Compound	Functional	Remark	Computed electronic gap not counting tail states [eV]
amorphous Se-Ge-As-Ga-Te (26 at.% Ge, 16 at.% As, 12 at.% Ga and 12 at.% Te, balance Se)	HSE	a learned potential made the glass	1.690
amorphous Se-Ge-As (19 at.% Ge and 11 at.% As, balance Se)	HSE	a learned potential made the glass	2.364